* K2Cu4Fe2S5 [Cmmm]: r²SCAN volume 18.1 A^3/atom
* Bi(0001)/single-layer MoS2: r2SCAN+rVV10 with HSE06 band edges (remark: this method failed a lab check: a barrier's change between two contacts, against spectra) Schottky barrier height for electrons 0.211 eV, Schottky barrier height for holes 1.87 eV
* Ag2Al2Se3S [C2], vacant Al site: r2SCAN with HSE06 band edges number of unpaired electrons in the +3 charge state 0.00, number of unpaired electrons in the +2 charge state 1, number of unpaired electrons in the +1 charge state 0.00, number of unpaired electrons in the 0 charge state 1, number of unpaired electrons in the -1 charge state 0.00, number of unpaired electrons in the -2 charge state 1
* Ta4SiB [P4/mcc]: r²SCAN average volume of tantalum atoms by Bader partitioning 15.3 Å^3, average volume of silicon atoms by Bader partitioning 16.1 Å^3, average volume of boron atoms by Bader partitioning 11.3 Å^3
* Ta4Pd3Te16 [C2/m]: r2SCAN+rVV10 bare intraband plasma frequency ħω_p 1.90 eV, lowest unscreened intraband plasma energy over electric-field directions 0.84 eV, energy of the lowest plasmon mode 18.35 eV, solar absorptivity of the opaque material 51 %, T_vis of a 10 nm film 33 %, hyperbolic bandwidth 0.00 eV
* lithium iron orthosilicate [Pmn21]: r2SCAN+U and HSE06 band center of the strongest IR absorption 873 cm-1, infrared intensity I_IR of the strongest IR-active phonon 943 km/mol, infrared intensity sum 4627 km/mol, frequency of the highest polar LO mode 1005 cm-1
* NaGaGe2O6 [C2/c]: r²SCAN hull distance 0.0 meV per atom, cohesion energy 4.82 eV/atom, density ρ 4.87 g/cm3
* Rb5SiO4(OH) [C2/m]: r²SCAN rms vibrational amplitude of rubidium along a single axis at T = 298 K 0.138 Å, rms vibrational amplitude of hydrogen along a single axis at T = 298 K 0.238 Å, rms vibrational amplitude of silicon along a single axis at T = 298 K 0.100 Å, rms vibrational amplitude of oxygen along a single axis at T = 298 K 0.135 Å
* Rb2Sr(SeO4)2 [R-3m]: r²SCAN principal EFG component V_zz at the Rb site -3.17 ×10²¹ V/m², rubidium electric field gradient (EFG) asymmetry parameter 0.00, magnitude of the Rb quadrupole coupling constant 10.2 MHz, highest nuclear quadrupole resonance frequency of rubidium 5.12 MHz, principal EFG component V_zz at the Sr site -8.07 ×10²¹ V/m², strontium electric field gradient (EFG) asymmetry parameter 0.00
* PuIBrCl [Imm2]: r2SCAN+rVV10 computed direct band gap 0.86 eV, computed SOC-corrected band gap 0.68 eV
* Sr2AgAuSb2 [P-6m2]: HSE06 computed SOC-corrected band gap 0.00 eV
* Cu2MnPaO6 [P1]: r2SCAN+U hull distance 133 meV per atom, density ρ 7.25 g/cm3, formation energy with SOC -2.106 eV/atom